First-principles data

PET-OMat-S (machine-learned potential) predicts that AlNiF6 (R-3) has a lowest optical phonon frequency at Γ (imaginary shown as negative) of 138.0 cm-1.
r2SCAN+rVV10 predicts that a Te substitutional on Se (TeSe) in ordered PdSe0.5S1.5 (P2_1, monoclinic) (1 in 4) has a substitutional energy of 0.22 eV.
DFT-r2SCAN gives the (0 1 0) Rh6Mg5Si surface (Cmmm, orthorhombic) (12.9 Å film) a surface energy per unit area of 1.65 J/m2.
DFT-r2SCAN gives YSrSi3 (Cmcm, orthorhombic) a hyperbolic window width of 0.00 eV and an avg. Im ε_inter for λ from 800 to 2500 nm of 29.
r2SCAN+rVV10 gives SnAgNaSe3 (P2_1/m, monoclinic) an electric field gradient (EFG) Vzz at tin nuclei of -7.13 ×10²¹ V/m² and an EFG asymmetry (Sn) of 0.51.
r2SCAN with HSE06 band edges gives N on O's site in Ca2HfZrO6 (P21/c) (site 4e at 0.14 0.2 0.44) (remark: further charges may be stable) a zero-phonon line for electron capture in charge state 0 of 3.59 eV, a Franck-Condon shift dFC for capture of an electron by a center of charge 0 of 1.25 eV, a mean phonon energy ħω for electron capture at q = 0 of 54 meV, a lower bound on the electron–phonon coupling strength (Huang–Rhys S) for electron capture at defect charge 0 of 23.2 and a photoluminescence peak energy for radiative recombination of a conduction-band electron with the defect in charge state 0 of 2.34 eV.
DFT-r2SCAN gives a complex of an O vacancy and a Sn vacancy (VO–VSn) in rutile tin dioxide (P4_2/mnm, tetragonal) (remark: the host may rearrange around v_O–v_Sn(+1); v_O–v_Sn can rearrange into a lower defect; the host may rearrange around v_Sn(-1); v_Sn can rearrange into a lower defect) a binding energy of the complex ((V_{O}-V_{Sn})¹⁺ from V_{O}²⁺ + V_{Sn}¹⁻, > 0 is attractive) of 3.04 eV.
r2SCAN+rVV10 gives LiNH3I (Cmc2_1, orthorhombic) (remark: without LO-TO splitting) a maximum zone-center phonon frequency (no LO-TO splitting) of 3527 cm-1.
r2SCAN + spin-orbit coupling predicts that AlCu2BiSe4 (I-42m, tetragonal) (remark: The undoped crystal's own electrons and holes change the coefficient by 10 μV/K or more up to 10¹⁹ per cm³ at 300 K, up to 10²⁰ at 600 K and up to 10²⁰ at 900 K, and the second set's often at heavier doping and lower temperature too. Those values hang on the gap, and on giving electrons and holes the same relaxation time. r2SCAN usually makes a gap too narrow. HSE06 gives these bands a gap of 0.38 eV) has a σ/τ at zero doping and T = 300 K of 0.26 ×10¹⁸ per Ω m s, a σ/τ at zero doping and T = 600 K of 2.2 ×10¹⁸ per Ω m s and a σ/τ at zero doping and T = 900 K of 5.3 ×10¹⁸ per Ω m s.
LAK gives NiPtSi2 (Pm, monoclinic) (+1.6% biaxial strain in the (001) plane) a theoretical E_gap of 0.00 eV.
DFT-HSE06 predicts that a Mg substitutional on Y (MgY) in CuY3SiS7 (P6_3, hexagonal) (remark: further charges may be stable) has a (0/1+) charge transition level above the VBM of 0.03 eV, a donor ionization energy (0/1+) of 2.72 eV, an acceptor ionization energy (1-/0) of 0.46 eV and a (1-/0) charge transition level below the CBM of 2.29 eV.
DFT-r2SCAN predicts that Ca7H12Cl2 (P-6, hexagonal) (at 300 K) has an intragrain lattice thermal conductivity along a for a grain size of 100 nm of 4.0 W/m·K, a b-axis lattice thermal conductivity of a single 100 nm grain of 4.0 W/m·K and a lattice thermal conductivity along the c axis within a single 100 nm grain of 7.8 W/m·K.